Calculated properties

formula  space group  method  result
Ca3Y2Pt4  P21/c  r²SCAN  energy above hull 48 meV/atom; cohesive energy 5.19 eV/atom; states at Fermi level 0.44 per eV per atom; unenhanced Sommerfeld coefficient 9.36 mJ/(mol K²); density 8.63 g/cm³; formation energy with spin-orbit coupling -1.014 eV/atom
TiNb2Si6  C222  PBEsol+DMFT  electronic heat capacity coefficient γ 5.841 mJ/(mol K²)